DFT results

According to MACE-MPA-0 (machine-learned potential), Cu3Au-type Pt3Mn has a cell volume (4 atoms) of 60.66 Å³.

According to PBE+U, EuCa9Zn5As10 in Cm has a unit cell volume of 1200 Å³, a number of formula units Z of 2 and a volume per atom of 23.99 Å³.

At the r2SCAN level, CV2 in P-3m1 shows a unit cell volume (3 atoms) of 32.26 Å³ and a volume per atom of 10.75 Å³.

According to PBEsol, Cu6BiSbSe8 in Amm2 has a unit cell volume (32 atoms) of 725.1 Å³.